## magnesium platinum germanide (MgPt₇Ge₂) (space group I4/mmm, #139)
DFT-r2SCAN results
interband imaginary permittivity ε″ at 0.5 eV: 100
interband imaginary permittivity ε″ at 0.75 eV: 50
interband imaginary permittivity ε″ at 1 eV: 36
interband imaginary permittivity ε″ at 1.25 eV: 48
interband imaginary permittivity ε″ at 1.5 eV: 35
interband imaginary permittivity ε″ at 2 eV: 25

## cubic La₂O₃(110) grown on monoclinic Pb₂O₃(100)
r²SCAN+rVV10 results
ideal work of separation: 1.34 J/m2
shortest nearest-neighbour distance across the interface: 2.30 Å
interface dipole potential: -1.76 eV